r2SCAN+U predicts that the (011) surface of RbMnCl3·2H2O (P-1) (ending in Rb over Cl) has a moment within spheres of topmost atoms (Mn) of 4.20 μB.
r2SCAN gives CsCl-type cobalt monoaluminide(1 1 1) surface (top layer half a layer of Co, then Al) a moment within spheres of topmost atoms (Co) of 1.79 μB.
r2SCAN gives Fe5Co(0 1 0) surface (Cmmm) (top layer 2 Fe, then FeCo) a moment within spheres of topmost atoms (Fe) of 2.94 μB and a moment within spheres of topmost atoms (Co) of 1.92 μB.
r2SCAN predicts that Nd2US5(0 0 1) surface (Pnma) (top layer S, then 3 S) (remark: 4f moments left out) has a moment within spheres of topmost atoms (U) of 1.81 μB.
r2SCAN+U gives SrV3O7(0 1 1) surface (Pmmn) (top layer 2 O, then Sr) a moment within spheres of topmost atoms (V) of 0.57 μB.
r2SCAN predicts that zircon-type ytterbium vanadate(1 1 0) surface (top layer 2 O, then YbV) has a moment within spheres of topmost atoms (Yb) of 0.91 μB.
r2SCAN predicts that Co3Si(10-11) surface (P6_3/mmc) (top layer CoSi, then 2 Co) has a moment within spheres of topmost atoms (Co) of 1.72 μB.
r2SCAN predicts that the (111) surface of CrMoO4 (Cmm2) (ending in half a plane of Cr over O and MoO) has a moment within spheres of topmost atoms (Cr) of 2.21 μB.
r2SCAN+rVV10 predicts that FeS6F2(0 1 2) surface (P-1) (top layer S, then F) has a moment within spheres of topmost atoms (Fe) of 3.19 μB.
r2SCAN+U gives the (0 1 0) face of Y2NiMnO6 (yttrium nickel manganite) (P2_1/c) (top layer O, then O and Y) a moment within spheres of topmost atoms (Ni) of 1.62 μB and a moment within spheres of topmost atoms (Mn) of 2.59 μB.
r2SCAN+U gives BaCoO2(10-10) surface (P3_121) (top layer CoO, then Ba) a moment within spheres of topmost atoms (Co) of 2.22 μB.
r2SCAN+U gives Ba2NiTeO6(01-12) surface (R-3m) (top layer Ba, then O) a moment within spheres of topmost atoms (Ni) of 1.64 μB.
r2SCAN predicts that VAlAsO(1 1 0) surface (P4/nmm) (top layer half a layer of AlAs, then VO) has a moment within spheres of topmost atoms (V) of 2.15 μB.